DFT results

| Compound | Symmetry | System | Method | Remark | Result |
|---|---|---|---|---|---|
| mullite-type Al5O6(BO3) | - | - | DFT (r2SCAN) | - | isochoric molar heat capacity at 50 K 12 J/(mol K); isochoric molar heat capacity at 100 K 58 J/(mol K); isochoric molar heat capacity at 200 K 158 J/(mol K); isochoric molar heat capacity at 298 K 226 J/(mol K); isochoric molar heat capacity at 600 K 320 J/(mol K); isochoric molar heat capacity at 1000 K 352 J/(mol K) |
| Ti4ON3 | Pm-3m | - | DFT (r2SCAN) | - | isochoric molar heat capacity at 50 K 13.6 J/(mol K); isochoric molar heat capacity at 100 K 56.0 J/(mol K); isochoric molar heat capacity at 200 K 118.4 J/(mol K); isochoric molar heat capacity at 298 K 152.0 J/(mol K); isochoric molar heat capacity at 600 K 185.6 J/(mol K); isochoric molar heat capacity at 1000 K 194.4 J/(mol K) |
| Ba2Au4Zn3In | P-4m2, no. 115 | - | DFT (r2SCAN) | - | ΔE_hull 21 meV per atom; cohesive energy E_c 3.02 eV/atom; total density of states (TDOS) at E_F 0.45 per eV per atom; unenhanced Sommerfeld coefficient γ 10.5 mJ/(mol K²); crystal density 9.67 g/cc; formation energy per atom including spin-orbit coupling -0.570 eV/atom |
| corundum-type divanadium trioxide (V2O3) | - | uniaxial [0001] strain of +1.6% | PBEsol+DMFT | - | γ 74.55 mJ/(mol K²) |
| melt-quenched amorphous aluminum silicon yttrium oxide (Si/(Al+Si+Y) = 0.3, Y/(Al+Si+Y) = 0.25) | - | - | r²SCAN+rVV10 | a learned potential made the glass | vibrational entropy S_vib at room temperature 1.86 k_B per atom; ZPVE 88.3 meV per atom |
| HfTiSbP | P63mc, no. 186 | - | DFT (r2SCAN) | - | ΔE_hull 2 meV per atom; cohesive energy E_c 5.30 eV/atom; total density of states (TDOS) at E_F 0.26 per eV per atom; unenhanced Sommerfeld coefficient γ 2.44 mJ/(mol K²); crystal density 8.16 g/cc; formation energy per atom including spin-orbit coupling -1.058 eV/atom |
| Sc2Mg2Co | I4/mmm, no. 139 | - | DFT (r2SCAN) | - | ΔE_hull 0.0 meV per atom; cohesive energy E_c 3.43 eV/atom; total density of states (TDOS) at E_F 0.28 per eV per atom; unenhanced Sommerfeld coefficient γ 3.35 mJ/(mol K²); crystal density 3.25 g/cc |
| Ba2Rh12Sb7 | P-6, no. 174 | - | r²SCAN, harmonic | - | r2SCAN vibrational entropy at 298 K 817 J/(mol K); highest Γ-point phonon frequency without LO-TO splitting (r2SCAN) 241 cm⁻¹; largest imaginary phonon frequency (r2SCAN, given as negative, 0 if none) 0 cm⁻¹; r2SCAN frequency of the lowest optical mode at Γ (negative values denote imaginary frequencies) 35 cm⁻¹; average phonon frequency (r2SCAN) 136 cm⁻¹; DFT-r2SCAN zero point energy 25.2 meV per atom |
| La5Ag4Zn | P4/mmm, no. 123 | - | DFT (r2SCAN) | - | ΔE_hull 5 meV per atom; cohesive energy E_c 3.54 eV/atom; total density of states (TDOS) at E_F 0.77 per eV per atom; unenhanced Sommerfeld coefficient γ 18.2 mJ/(mol K²); crystal density 7.19 g/cc |
| Ti3Pd4 | I4/mmm, no. 139 | - | r²SCAN, harmonic | - | band-edge frequency ratio f_upper/f_lower of the first phononic bandgap calculated with r2SCAN (1 if no gap exists) 1.08; DFT-r2SCAN zero point energy 28.8 meV per atom; r2SCAN vibrational entropy at 298 K 249.9 J/(mol K) |
| CePd5Ge3 | Pnma, no. 62 | - | DFT (r2SCAN) | - | ΔE_hull 0.0 meV per atom; cohesive energy E_c 4.73 eV/atom; total density of states (TDOS) at E_F 0.42 per eV per atom; unenhanced Sommerfeld coefficient γ 8.91 mJ/(mol K²); crystal density 9.61 g/cc |
| AuIBr | P-1, no. 2 | - | r²SCAN+rVV10 | - | ΔE_hull 30 meV per atom; cohesive energy E_c 2.33 eV/atom; total density of states (TDOS) at E_F 0.50 per eV per atom; unenhanced Sommerfeld coefficient γ 3.54 mJ/(mol K²); crystal density 7.11 g/cc; formation energy per atom including spin-orbit coupling -0.062 eV/atom |